orthorhombic ZnSiN2 (010) deposited on orthorhombic GeAsSe (001)
functional: r2SCAN+rVV10 with HSE06 band edges
valence band offset of ZnSiN2 with respect to GeAsSe: -0.232 eV
conduction band offset of ZnSiN2 with respect to GeAsSe: 2.37 eV

BaSiP2O8 (R-3m)
functional: r²SCAN
splitting of the top two valence bands: 0.00 eV